Pt3S2Te2Se2, sheet; r2SCAN; mixing enthalpy ΔH_mix with respect to Pt₃S₂Se₄ and Pt₃S₂Te₄ in the same 2D structure: 6.444 meV/atom
tetragonal CoSn₂ (cobalt distannide) (space group I4/mcm), +2.4% uniaxial strain along [100], other dimensions held; PBEsol; minimum optical phonon frequency ω_min at the Γ point (imaginary modes negative): 100.3 cm-1